We ran MS1 on CaZr$_{2}$Pd$_{2}$ [I4/mmm] and found that its unit cell volume (Z = 2) is 231.9 Å³.

We ran r2SCAN meta-GGA on AlGeLaO₅ [Pbam] and found that its volume of the conventional unit cell (Z = 4) is 369.0 Å³.

We ran DFT (PBE) on Ni$_{3}$Ag$_{3}$Sn$_{2}$ [Pm] and found that its volume of the conventional unit cell (8 atoms) is 130.6 Å³.

We ran PET-OMat-S (machine-learned potential) on Hf$_{2}$V$_{3}$Fe [P6$_{3}$/mmc] and found that its unit cell volume is 188.2 Å³ and its number of atoms in the cell is 12.

When Lu$_{6}$CoV$_{5}$O$_{24}$ [I-4] is calculated with r2SCAN+U, the unit cell volume (72 atoms) is 815.0 Å³.

We ran r2SCAN meta-GGA on LiYbS$_{2}$ [R-3m] and found that its cell volume V (hexagonal axes, Z = 3) is 236.0 Å³ and its volume per atom is 19.67 Å³.

We ran r2SCAN meta-GGA on AlGa$_{3}$Sb$_{3}$P [R3m] and found that its unit cell volume (hexagonal axes) is 638.9 Å³ and its number of formula units Z is 3.

We ran DFT (PBE) on K$_{2}$EuGeSe$_{5}$ [P2$_{1}$/c] (remark: it relaxed far from the starting structure) and found that its unit cell volume is 1080 Å³ and its number of atoms in the cell is 36.

When ordered NiGa$_{0.75}$Al$_{0.25}$ [R3] is calculated with r2SCAN meta-GGA, the cell volume (hexagonal axes, 24 atoms) is 291.6 Å³.

When NaCl-type LuS is calculated with rSCAN, the unit cell volume (Z = 4) is 154.0 Å³.

When Pd$_{3}$Sb [I-4] is calculated with DFT-LDA, the conventional cell volume is 519.8 Å³, the number of formula units Z is 8 and the volume per atom is 16.24 Å³.

We ran r2SCAN meta-GGA on MgV4O5 [I4/m] and found that its volume of the unit cell is 195.0 Å³, its number of atoms in the cell is 20 and its volume per atom is 9.750 Å³.